Within DFT-PBEsol, delafossite PdCoO2 (R-3m) is found to have a cell volume (hexagonal axes) of 120.8 Å³, a number of atoms in the cell of 12 and a volume per atom of 10.07 Å³. Within DFT (r2SCAN), tetragonal Ti5Be2B4 (P-4m2, tetragonal) is found to have a volume of the unit cell of 119.3 Å³ and a number of formula units Z of 1. wurtzite indium monoarsenide was studied in r2SCAN+D3(BJ), where its unit cell volume equals 111.8 Å³, its number of formula units Z equals 2 and its volume per atom equals 27.94 Å³. L21 Co2CrSi was studied in DFT-PBE, where its volume of the conventional unit cell equals 178.9 Å³ and its number of formula units Z equals 4. dimorphite (tetraarsenic trisulfide) was studied in r2SCAN+D4, where its conventional cell volume equals 741.4 Å³ and its number of atoms in the cell equals 28. CrPaSiO6 (P-31c) was studied in r2SCAN+U, where its volume of the conventional unit cell (18 atoms) equals 191.2 Å³. LiNbO3-type gallium iron oxide was studied in r2SCAN+rVV10, where its unit cell volume (hexagonal axes) equals 293.4 Å³ and its number of atoms in the cell equals 30. Within BEEF-vdW, cubic platinum digermanide (Fm-3m, cubic) is found to have a cell volume V of 229.5 Å³, a number of formula units Z of 4 and a volume per atom of 19.12 Å³. Within DFT (r2SCAN), ZrPdTe4 (P-3m1) is found to have a unit cell volume of 175.5 Å³ and a number of formula units Z of 1. Ta3NbV2N6 (P3) was studied in DFT-PBE, where its volume of the conventional unit cell (12 atoms) equals 131.0 Å³. Al4PAs3 (R3m) was studied in DFT-PBEsol, where its unit cell volume (hexagonal axes) equals 534.8 Å³ and its number of formula units Z equals 3. Within GFN1-xTB (tight binding), Al3BAs4 (R3m) is found to have a unit-cell volume (hexagonal axes) of 469.2 Å³ and a number of formula units Z of 3. monoclinic Sc3Al2N5 (C2/m, monoclinic) was studied in DFT (r2SCAN), where its cell volume V equals 205.2 Å³ and its number of formula units Z equals 2. cubic Y12Fe6Sb (Im-3, cubic) was studied in DFT (r2SCAN), where its unit cell volume (Z = 2) equals 951.9 Å³. Within r2SCAN+rVV10, orthorhombic K3Tl2Bi3 (Cmcm, orthorhombic) is found to have a unit cell volume (32 atoms) of 1155 Å³ and a volume per atom of 36.10 Å³. Within DFT-PBE, tetragonal Sr2TiRuO6 (I4/m, tetragonal) is found to have a unit cell volume (20 atoms) of 246.0 Å³ and a volume per atom of 12.30 Å³.